Mg4Pt3AuAl2 (space group C2) by DFT (r2SCAN) => atomic volume 17.7 A^3/atom
rhombohedral Rb2ZnPu3O12 (space group R-3m) by DFT (r2SCAN) => net spin moment 0.00 μB per atom
monolayer phosphorene contacted by AuIn2(111) by r²SCAN+rVV10 => ideal work of separation (unrelaxed) 0.589 J m-2, monolayer–substrate separation 2.731 Å, contact work function 4.234 eV, change in E_vac after adding the 2D layer 0.187 eV
rhombohedral NaBi2US6 (space group R3) by r²SCAN+rVV10 => ⟨V_Bader⟩(Na) 9.1 Å^3, ⟨V_Bader⟩(Bi) 22.7 Å^3, ⟨V_Bader⟩(U) 18.5 Å^3, ⟨V_Bader⟩(S) 31.1 Å^3
hexagonal Cu6AuGa (space group P-6m2) by DFT (r2SCAN) => rigidity modulus 48.7 GPa, elastic modulus 132 GPa, Poisson's ratio 0.36, density 10.6 g/cm^3, K 155 GPa, universal anisotropy index A^U 0.26
(211) B2 NiGa surface (space group Pm-3m), spin-restricted by DFT (r2SCAN) => electron work function 4.74 eV
rhombohedral MgZr3Co4 (space group R-3m) by DFT (r2SCAN) => formation energy from the elements -0.24 eV atom⁻¹
CeCd2MnO6 (space group P21/c) by r²SCAN+U => Vzz at the Cd nucleus -7.23 ×10²¹ V/m², Cd-site field-gradient asymmetry parameter 0.19, Vzz at the Mn nucleus 1.11 ×10²¹ V/m², Mn-site field-gradient asymmetry parameter 0.86, Mn quadrupolar coupling magnitude 8.88 MHz, highest ν_NQR(Mn) 2.40 MHz
triclinic CuNi2CrO6 (space group P-1) by r²SCAN+U => formation energy from the elements -1.32 eV atom⁻¹
trigonal WMoCuAl9 (space group P312) by WC => average DOS within approximately ±0.4 eV of the Fermi level 0.471 states/eV per atom
trigonal RbLaHgBr6 (space group P312), at 1 GPa by SevenNet-0 (machine-learned potential) => minimum optical phonon frequency ω_min at the Γ point (imaginary modes negative) 18.04 1/cm
NiPt on amorphous ZrO2 by DFT (r2SCAN) (remark: a learned potential made the glass) => electrode work function (WF) after interface cleavage 4.812 eV, work of separation W_sep without relaxation 1.805 J m-2
pyrochlore bismuth pyrotitanate, p-type transport by r²SCAN + SOC => Seebeck coefficient at 600 K and a carrier concentration of 1e+18 cm⁻³ 862 μV K⁻¹, Seebeck coefficient at 600 K and a carrier concentration of 1e+19 cm⁻³ 664 μV K⁻¹, Seebeck coefficient at 600 K and a carrier concentration of 1e+20 cm⁻³ 465 μV K⁻¹, Seebeck coefficient at 600 K and a carrier concentration of 1e+21 cm⁻³ 265 μV K⁻¹
tetragonal CeCr2Si2C (space group P4/mmm) by DFT (r2SCAN) => imaginary dielectric function ε2 (interband only) at 3 eV 14, imaginary dielectric function ε2 (interband only) at 5 eV 12
monoclinic Rb3CePm2Se6 (space group C2/m) by r²SCAN+rVV10 => formation energy from the elements -2.03 eV atom⁻¹
monoclinic SrCuCrTe3 (space group P21/m) by r²SCAN+rVV10 => energy above the convex hull 61 meV atom⁻¹, cohesion energy 3.74 eV atom⁻¹, density 6.12 g/cm^3, formation energy per atom including spin-orbit coupling -0.839 eV atom⁻¹